| Compound | Symmetry | Functional | Mean distance between the lead site and the 3 closest atoms [Å] |
|---|---|---|---|
| Pb3Y4Si5 | C2 | r²SCAN | 2.817 |